Computed values

When scheelite-type YVO₄ is calculated with rev-vdW-DF2, the unit cell volume is 285.0 Å³, the number of atoms in the cell is 24 and the volume per atom is 11.87 Å³.
We ran r2SCAN on Na₂MgTe₂ (space group Ibam) and found that its unit cell volume (Z = 4) is 624.0 Å³.
When Ir₈Pt (space group I4/mmm) is calculated with r2SCAN, the unit cell volume is 257.8 Å³ and the number of formula units Z is 2.
When Ta₂O₅ (space group Pmmn) is calculated with SevenNet-0 (machine-learned potential), the unit cell volume (14 atoms) is 198.2 Å³.
When ordered TiGa₀.₅Al₁.₅ (space group R-3m) is calculated with PBEsol, the unit cell volume (hexagonal axes) is 278.4 Å³, the number of atoms in the cell is 18 and the volume per atom is 15.47 Å³.
We ran r2SCAN on TlBeCrS₃ (space group Cmcm) and found that its unit cell volume (24 atoms) is 472.8 Å³.
When SrCa₂Pd (space group Cmcm) is calculated with r2SCAN, the unit cell volume is 544.5 Å³ and the number of formula units Z is 4.
When NaRe₂O₆ (space group Fm-3m) is calculated with r2SCAN, the unit cell volume (36 atoms) is 436.0 Å³.
When SnSi₅C₆ (space group P3m1) is calculated with PBE, the unit cell volume is 137.0 Å³ and the number of atoms in the cell is 12.
When TiNb6Mo (space group Cmmm) is calculated with r2SCAN, the unit cell volume is 281.0 Å³ and the number of formula units Z is 2.
We ran PBE on HoNi₉Si₂ (space group I4₁/amd) and found that its unit cell volume (48 atoms) is 583.2 Å³.
When Hf₄NiPd₇Sn₄ (space group P-43m) is calculated with MACE-MPA-0 (machine-learned potential), the unit cell volume is 282.9 Å³, the number of atoms in the cell is 16 and the volume per atom is 17.68 Å³.
When WSe₂ (space group P2₁/m) is calculated with r²SCAN+D3(BJ), the unit cell volume is 129.5 Å³ and the number of atoms in the cell is 6.
We ran SOGGA11 on La3SnC2 (space group I4/mmm) and found that its unit cell volume (12 atoms) is 291.5 Å³.
We ran PBEsol on NiV₄S₈ (space group C2/m) and found that its unit cell volume (26 atoms) is 387.9 Å³.
When LaPtPdIn₂ (space group P4/nmm) is calculated with PBEsol, the unit cell volume (Z = 2) is 220.2 Å³.
We ran r²SCAN+rVV10 on Li₂SrSnBr₆ (space group C2/c) and found that its unit cell volume (Z = 4) is 1260 Å³.
We ran vdW-DF-C09 on CaLaPdCu (space group F-43m) and found that its unit cell volume is 351.7 Å³ and its number of formula units Z is 4.
When InB5Al2N8 (space group I-4m2) is calculated with PBEsol, the unit cell volume (32 atoms) is 259.8 Å³.
When Pd2GeSi (space group Pmn21) is calculated with PET-OMat-S (machine-learned potential), the unit cell volume is 126.7 Å³, the number of formula units Z is 2 and the volume per atom is 15.84 Å³.
When InMnSn (space group P4/nmm) is calculated with r2SCAN, the unit cell volume is 133.1 Å³, the number of formula units Z is 2 and the volume per atom is 22.18 Å³.
When Ag₂GeS₂Se (space group Cmc2₁) is calculated with HSE06, the unit cell volume is 570.8 Å³ and the number of formula units Z is 4.
We ran PBEsol on SnF4 (space group I4/mmm) and found that its unit cell volume (10 atoms) is 138.0 Å³ and its volume per atom is 13.80 Å³.
We ran r2SCAN on Y₁₀Al₃Sb₃ (space group P-62m) and found that its unit cell volume is 442.9 Å³ and its number of atoms in the cell is 16.
When MnCo3 (space group P4/mmm) is calculated with MEAM (force field), the unit cell volume (4 atoms) is 44.76 Å³ and the volume per atom is 11.19 Å³.
When Y₃ScP₄ (space group C2/m) is calculated with r2SCAN, the unit cell volume (Z = 2) is 350.6 Å³.
When matlockite-type SrClF is calculated with rVV10, the unit cell volume is 119.8 Å³ and the number of formula units Z is 2.
We ran r2SCAN on MnGa₂ (space group P-1) and found that its unit cell volume is 90.66 Å³ and its number of atoms in the cell is 6.
We ran r2SCAN on Ba₃Mo₂O₇ (space group I4/mmm) and found that its unit cell volume is 355.7 Å³, its number of atoms in the cell is 24 and its volume per atom is 14.82 Å³.
When ordered Fe₃Ge₀.₅Si₀.₅ (space group P-6m2) is calculated with r2SCAN, the unit cell volume (8 atoms) is 94.64 Å³.
We ran HSE06 on HfZrTi₂N₂ (space group Pm) and found that its unit cell volume is 83.18 Å³, its number of formula units Z is 1 and its volume per atom is 13.86 Å³.
We ran PET-MAD-S 1.6 (machine-learned potential) on YSc₅WO₁₂ (space group P1) and found that its unit cell volume is 222.3 Å³ and its number of formula units Z is 1.